Computed values

Rb2CdPuO6 (space group Fm-3m) was studied in HSE06, where its calculated band gap equals 2.15 eV.